First-principles data

| crystal | symmetry | system | method | remark | result | experiment |
|---|---|---|---|---|---|---|
| AlBaSiH | #156 | holes | r2SCAN with spin–orbit coupling | The undoped crystal's own electrons and holes change the coefficient by 10 μV/K or more up to 10¹⁹ per cm³ at 900 K, and the second set's often at heavier doping and lower temperature too. Those values hang on the gap, and on giving electrons and holes the same relaxation time. r2SCAN usually makes a gap too narrow. HSE06 gives these bands a gap of 1.18 eV | peak τ-scaled power factor σS²/τ at 300 K 14 ×10¹⁰ W/(m K² s); peak τ-scaled power factor σS²/τ at 600 K 49 ×10¹⁰ W/(m K² s); peak τ-scaled power factor σS²/τ at 900 K 79 ×10¹⁰ W/(m K² s) | - |
| brownmillerite GaFeCa2O5 | - | temperature: 300 K | r2SCAN+U | - | median mean free path Λ of thermal energy carriers 22 nm; median group velocity of heat-carrying phonons 3.6 km s⁻¹; median phonon scattering time for heat-carrying modes 6.1 ps | - |
| ordered Al0.5In0.5F2 | #15 | - | PBEsol | - | lowest zone-centre optic mode frequency (negative when imaginary) -37.68 cm-1; average high-frequency dielectric constant 3.378; n_avg (long-wavelength limit, mean over directions) 1.838 | - |
| Sr4SiP4 | #137 | temperature: 300 K | r2SCAN+rVV10 | - | phonon frequency at 50% of cumulative κ_lat (grain size 100 nm) 55 cm-1; phonon frequency at 90% of cumulative κ_lat (grain size 100 nm) 118 cm-1 | - |
| C6H14N2O10 | #2 | - | r2SCAN+rVV10 | - | calculated minimum direct energy gap 2.96 eV | - |
| InTlBr3 | #146 | - | PBEsol | - | static dielectric constant ε0 15.0 | - |
| Pd6Cu2Au | P42/mnm | - | PBEsol+DMFT at 600 K with a fixed double counting, paramagnetic | - | gap in the paramagnetic DMFT spectral function 0.0 eV; DMFT quasiparticle mass enhancement m*/mb 1.11; Sommerfeld parameter γ per f.u. in dynamical mean-field theory (DMFT) 17.4 mJ/(mol K²); largest instantaneous local magnetic moment along one axis from DMFT 0.66 μB; maximum single-axis long-lived local moment of the paramagnetic phase from DMFT 0.08 μB | - |
| V4SrBaN8 | #162 | temperature: 300 K | r2SCAN | - | upper cut-off frequency enclosing 50% of the integrated spectral thermal conductivity κ(ω) 58 cm-1; upper cut-off frequency enclosing 90% of the integrated spectral thermal conductivity κ(ω) 299 cm-1 | - |
| bismuth tellurium chloride | #186 | two-dimensional structure, 2-layer-thick film | PBEsol | - | average electron effective mass 0.17 mₑ | - |
| CuPt2Ca4 | #166 | - | r2SCAN | - | shear modulus G 23.3 GPa; E 61.1 GPa; transverse contraction ratio 0.31; ρ 6.06 g/cm3; bulk modulus (K) 53.6 GPa; universal elastic anisotropy (AU) 0.20 | - |
| Mg3Ti4P6O24 | #2 | - | r2SCAN+U | - | stiffness matrix element C24 6.0 GPa; stiffness matrix element C25 -7.9 GPa; stiffness matrix element C26 2.5 GPa; stiffness matrix element C34 -1.0 GPa; stiffness matrix element C35 -7.2 GPa; stiffness matrix element C36 0.5 GPa | - |
| RuBa3NaO6 | #167 | - | r2SCAN | not the ground state | maximum spin magnetic moment on a single atom 1.774 μB | - |
| RhNi3 | #221 | - | LDA | - | DOS near EF (about ±0.2 eV) 1.795 states/eV per atom; mean Fermi speed 2.302 10⁵ m/s; spin polarisation near the Fermi level -42.74 %; maximum spin magnetic moment on a single atom 0.657 μB | - |
| CsBa2SnS4Cl | I4/mcm | - | HSE06 | - | calculated minimum direct energy gap 3.44 eV; calculated band gap in the presence of spin-orbit coupling 3.37 eV; calculated direct gap Eg,dir with spin-orbit coupling included 3.44 eV | CsBa2SnS4Cl (α, monoclinic): band gap = 2.6 eV |
| Ti2Li3Na3F12 | #2 | - | HSE06 | - | max abs(m) in Ti atomic spheres 0.72 μB | - |
| InBiSe3 | #160 | - | rev-vdW-DF2 | - | calculated band gap of the free-standing monolayer 1.06 eV | - |
| CoSrO6Cl | #149 | - | HSE06 | - | calculated direct band gap 4.031 eV | - |
| GaLi2Ba | #166 | - | r2SCAN | - | V/N 27.0 Å³/atom | - |
| Bi3AsS6 | #36 | - | r2SCAN+rVV10 | - | avg. Bader vol. (Bi) 22.6 Å3; avg. Bader vol. (As) 19.6 Å3; avg. Bader vol. (S) 28.0 Å3 | - |
| In3Pt7 | #12 | - | r2SCAN | - | shear modulus G 53.4 GPa; E 147 GPa; transverse contraction ratio 0.38; ρ 17.2 g/cm3; bulk modulus (K) 203 GPa; universal elastic anisotropy (AU) 0.43 | - |
| Ti5La4O2S12 | #38 | - | r2SCAN shifted to the HSE06 gap | - | calculated blueshift of the absorption onset from the bandgap 0.15 eV; direct absorption edge (α = 10 μm⁻¹) 1.49 eV; α_direct at λ = 589 nm 31 per μm; photovoltaic efficiency limit of a 0.5 μm film from direct optical transitions 27.5 % | - |
| Ru2Pt5AgAl7 | Cm | neutral Ru vacancy (site 1 of 2), 45-atom cell | r2SCAN | - | DOS near EF (about ±0.4 eV) 0.521 states/eV per atom | - |
| Al3Ir2NiTiZr2 | #38 | - | r2SCAN | - | calculated band gap in the presence of spin-orbit coupling 0.00 eV | - |
| Sn3V12As | #47 | - | r2SCAN | - | N_3d(EF) of V in states/(eV·V atom) 1.09; N_5s(EF) of Sn in states/(eV·Sn atom) 0.008; N_5p(EF) of Sn in states/(eV·Sn atom) 0.11; N_4s(EF) of As in states/(eV·As atom) 0.009; N_4p(EF) of As in states/(eV·As atom) 0.069 | - |
| GaCoLa2 | #11 | - | r2SCAN | - | largest sphere-integrated spin magnetic moment 1.39 μB | - |
| Pt2GaCrO8 | Cmmm | - | r2SCAN | - | volume scaling exponent of the magnetic moment 2.12; bulk modulus (K) 241 GPa | - |
| Y2Pt2Ga | Immm | - | r2SCAN | - | product of resistivity and electron mean free path along the least favourable axis 39.4 ×10⁻¹⁶ Ω m² | - |
| 3R-CuYO2 | - | substitutional zirconium impurity at the yttrium site, Δμ at the growth limit of lowest defect ΔHf | r2SCAN with HSE06 band edges | - | formation energy for EF in the middle of the band gap 1.59 eV | - |
| Ga4Pd3MgSr2 | #115 | - | r2SCAN | - | N_4d(EF) of Sr in states/(eV·Sr atom) 0.60; N_4d(EF) of Pd in states/(eV·Pd atom) 0.26; N_4s(EF) of Ga in states/(eV·Ga atom) 0.059; N_4p(EF) of Ga in states/(eV·Ga atom) 0.77 | - |
| Ta4OTe9I4 | #15 | - | r2SCAN+rVV10 | - | EFG Vzz (O) 2.51 ×10²¹ V/m²; ηQ(O) 0.09; size of the O NMR quadrupolar coupling CQ 1.55 MHz; max. NQR freq. (O) 0.464 MHz | - |
| AlInCa2S5 | #36 | holes | r2SCAN with spin–orbit coupling | - | Seebeck coefficient at 300 K and a carrier concentration of 1e+18 cm⁻³ 647 uV/K; Seebeck coefficient at 300 K and a carrier concentration of 1e+19 cm⁻³ 449 uV/K; Seebeck coefficient at 300 K and a carrier concentration of 1e+20 cm⁻³ 256 uV/K | - |
| Pb3Sb4O9 | R3 | (10-11) surface | r2SCAN | may be polar | surface energy per unit area 0.31 J/m2 | - |